Calculated properties

DFT (r2SCAN) gives GdRe$_4$GeSi in P2/m, monoclinic a ρ of 14.54 g/cm^3, an E$_{hull}$ (compound itself excluded from the hull) of 13 meV per atom, a crystal binding energy relative to isolated atoms of 6.49 eV atom⁻¹ and a DOS at the Fermi level of 0.42 per eV per atom. DFT (PBEsol) predicts that HfTa$_2$CN$_2$ in P3m1, trigonal has a ρ$_{0λ}$ within the basal plane of 6.489 10⁻¹⁶ Ω m², a ρ$_0$ × λ (∥ c) of 7.470 10⁻¹⁶ Ω m², a ν$_H$ of 0.271, a longitudinal sound speed in the polycrystalline material of 6.141 km s⁻¹, a v$_t$ (polycrystal) of 3.444 km s⁻¹ and a θ$_D$ from the mean sound velocity of 513.6 K. r²SCAN+U predicts that RbLiMnO$_3$ (rubidium lithium manganese oxide) in Cmcm, orthorhombic has a ρ of 4.31 g/cm^3. MACE-MPA-0 (machine-learned potential) predicts that LaAl2Ge2 in P-3m1 (+1% uniaxial strain along [0001]) has an energy relative to the unstrained structure of 0.382 meV per atom and a σ$_{uniaxial}$ (tensile > 0) of 0.527 GPa. HSE06+D3 predicts that thallium antimony disulfide in C2/c, monoclinic has a net spin moment of 0.00 Bohr magnetons per atom. PBE force theorem, Monte Carlo gives AgBiCr$_2$O$_6$ (silver bismuth chromium oxide) in R3, rhombohedral (transition: Curie) a Curie temperature from the magnetic force theorem of 250 K. DFT (r2SCAN) predicts that the Pt-Cu-In compound Pt$_2$CuIn in I4/mmm, tetragonal has a ρ of 15.31 g/cm^3, an E$_{hull}$ (compound itself excluded from the hull) of -13 meV per atom, a crystal binding energy relative to isolated atoms of 4.85 eV atom⁻¹ and a DOS at the Fermi level of 0.27 per eV per atom. DFT (r2SCAN) predicts that Li$_2$TiTe$_3$ (lithium titanium telluride) in C2/m, monoclinic has a ρ of 4.98 g/cm^3, an E$_{hull}$ (compound itself excluded from the hull) of 62 meV per atom and a crystal binding energy relative to isolated atoms of 3.39 eV atom⁻¹. DFT (r2SCAN) gives CaGd$_2$SnC (calcium gadolinium tin carbide) in P4/mmm, tetragonal a shear modulus of 58.6 GPa and an elastic modulus of 138 GPa. r²SCAN+rVV10 gives Cs$_2$HgO (cesium mercury oxide) in R3m, rhombohedral a net spin moment of 0.00 Bohr magnetons per atom. Experiment gives RbS (phase not stated) a density of 2.79 g/cm³. r²SCAN+rVV10 gives RbS in P-62m a ρ of 2.88 g/cm^3, an E$_{hull}$ (compound itself excluded from the hull) of -33 meV per atom and a crystal binding energy relative to isolated atoms of 3.06 eV atom⁻¹. DFT (PBE) gives Tl8TeSe3 in R-3m a ρ of 6.85 g/cm^3, an E$_{hull}$ (compound itself excluded from the hull) of 21 meV per atom and a crystal binding energy relative to isolated atoms of 2.53 eV atom⁻¹.